Simulation summary

compound & symmetry & system & theory & bulk modulus [GPa] \\
\hline
Cs3SbBr6 & P42/m & - & r2SCAN+rVV10 & 16 \\
Fe5Co2Sn & I4/mmm & - & DFT-PBEsol & 182 \\
ordered Ba$_{0.5}$Sr$_{0.5}$Cd & R3m, no. 160 & in the unit cell of BaSrZn$_2$ & DFT-PBEsol & 30 \\
K2Pt3TiCl12 & P-1 & - & DFT (r2SCAN) & 12 \\